Calculated properties

HgAg₆Cl₈ (No. 225) was studied in GFN1-xTB (tight binding), where its unit cell volume equals 1376 Å³ and its number of formula units Z equals 4.
TlZr₂Se₄ (No. 63) was studied in r2SCAN+rVV10, where its cell volume equals 695.0 Å³ and its number of formula units Z equals 4.
Within DFT (PBEsol), LaB6 (Pm-3m) is found to have a conventional cell volume (7 atoms) of 70.49 Å³.
Within DFT-LDA, SiGe₃ (No. 12) is found to have a volume of the unit cell of 349.3 Å³ and a number of atoms in the cell of 16.
WO₃ (No. 129) was studied in DFT (PBE), where its volume of the conventional unit cell equals 114.4 Å³ and its number of formula units Z equals 2.
LaRuSb₃ (No. 57) was studied in r2SCAN+rVV10, where its unit-cell volume (Z = 4) equals 496.8 Å³.
TlSr16Bi8Sc6RhO48 (P-1) was studied in r2SCANh, where its unit cell volume (Z = 1) equals 1099 Å³.
rock-salt CaS (Fm-3m) was studied in SCAN, where its unit cell volume (8 atoms) equals 184.5 Å³.
Within DFT (PBEsol), marcasite-type RuP₂ (No. 58) is found to have a unit cell volume of 85.69 Å³ and a number of formula units Z of 2.
In (No. 166) was studied in DFT (PBEsol), where its cell volume (hexagonal axes) equals 1157 Å³ and its number of atoms in the cell equals 36.
Within PET-OMAD-S (machine-learned potential), RhGe₂ (No. 225) is found to have a unit-cell volume of 201.8 Å³ and a number of formula units Z of 4.
NH₄SnBr₃ (No. 4) was studied in r2SCAN+rVV10, where its unit cell volume (18 atoms) equals 341.3 Å³.
Sc₃TiIn₄ (No. 123) was studied in r2SCAN meta-GGA, where its unit cell volume equals 171.8 Å³ and its number of formula units Z equals 1.
Cu₇Al₆ (No. 166) was studied in DFT (PBEsol), where its volume of the unit cell (hexagonal axes) equals 514.3 Å³ and its number of atoms in the cell equals 39.
Within HSE06+D3(BJ), C₈H₁₈N₂O₄ (No. 12) is found to have a conventional cell volume of 526.2 Å³, a number of formula units Z of 2 and a volume per atom of 8.221 Å³.
LaRhIn (P-62m) was studied in DFT (PBEsol), where its cell volume (9 atoms) equals 202.0 Å³.